Calculated properties

PBEsol+DMFT run on Pt₂PdCo₃ in #156 finished: electronic heat capacity coefficient γ = 123.48 mJ/(mol K²)
r²SCAN run on Mg₄Pd₂CuAg in #166 finished: energy above hull = 24 meV/atom, cohesive energy = 3.15 eV/atom, states at Fermi level = 0.34 per eV per atom, unenhanced Sommerfeld coefficient = 6.40 mJ/(mol K²), density = 6.19 g/cm³
r²SCAN run on K₃Pd₂H₄ in #63 finished: energy above hull = 45 meV/atom, cohesive energy = 2.51 eV/atom, states at Fermi level = 0.18 per eV per atom, unenhanced Sommerfeld coefficient = 3.78 mJ/(mol K²), density = 3.43 g/cm³
r²SCAN run on Ca₈Rh₂Au in #8 finished: energy above hull = 62 meV/atom, cohesive energy = 3.15 eV/atom, states at Fermi level = 0.51 per eV per atom, unenhanced Sommerfeld coefficient = 13.3 mJ/(mol K²), density = 3.63 g/cm³, formation energy with spin-orbit coupling = -0.339 eV/atom
r²SCAN run on K₂Pb(OH)₆ in #148 finished: vibrational entropy (50 K) = 28 J/(mol K), vibrational entropy (100 K) = 86 J/(mol K), vibrational entropy (200 K) = 190 J/(mol K), vibrational entropy (298 K) = 272 J/(mol K), vibrational entropy (600 K) = 453 J/(mol K), vibrational entropy (1000 K) = 608 J/(mol K)
r²SCAN run on Nb3GaSi in Cmmm finished: energy above hull = 2 meV/atom, cohesive energy = 5.97 eV/atom, states at Fermi level = 0.35 per eV per atom, unenhanced Sommerfeld coefficient = 4.15 mJ/(mol K²), density = 7.67 g/cm³
r2SCAN+U run on Cu₂Fe₃Sn(PO₄)₆ in #1 finished: energy above hull = 54 meV/atom, states at Fermi level = 0.22 per eV per atom, unenhanced Sommerfeld coefficient = 18.7 mJ/(mol K²), density = 3.75 g/cm³, formation energy with spin-orbit coupling = -2.036 eV/atom
r²SCAN run on Hf₅Ga in #65 finished: energy above hull = 96 meV/atom, cohesive energy = 5.91 eV/atom, states at Fermi level = 0.98 per eV per atom, unenhanced Sommerfeld coefficient = 13.92 mJ/(mol K²), density = 12.84 g/cm³, formation energy with spin-orbit coupling = -0.135 eV/atom
PBEsol+DMFT run on Co2GaGe in Fm-3m finished: electronic heat capacity coefficient γ = 27.156 mJ/(mol K²)
PBEsol+DMFT run on CoFe₂Si in #225 finished: electronic heat capacity coefficient γ = 84.52 mJ/(mol K²)
r²SCAN run on Ca₂Ru₂Rh₃B₄ in #69 finished: energy above hull = 9 meV/atom, cohesive energy = 5.84 eV/atom, states at Fermi level = 0.48 per eV per atom, unenhanced Sommerfeld coefficient = 12.4 mJ/(mol K²), density = 6.97 g/cm³
r²SCAN run on Hf₄C₂BiP in #187 finished: energy above hull = 55 meV/atom, cohesive energy = 6.74 eV/atom, states at Fermi level = 0.41 per eV per atom, unenhanced Sommerfeld coefficient = 7.68 mJ/(mol K²), density = 12.2 g/cm³, formation energy with spin-orbit coupling = -0.942 eV/atom